Computed values

Task: estimate the r2SCAN meta-GGA result for manganese antimonide (Mn3Sb) [P63/mmc].
Answer: bulk modulus 65 GPa